{"formula": "Hf3Si4C7", "sg": "R3m", "xc": "optB88-vdW", "calculated min. direct gap [eV]": 1.076}
{"formula": "Bi2TeO6", "sg": "Cmce, #64", "case": "uniaxially strained by +2% along [010]", "xc": "EV93", "calculated min. direct gap [eV]": 1.896}